{"formula": "FeNa3O3", "sg": "P21/c", "xc": "r2SCAN+U", "largest sphere-integrated spin magnetic moment [μ_B]": 3.67, "energy of the lowest competing magnetic order relative to the lowest altermagnetic order [meV per magnetic atom]": -1.1}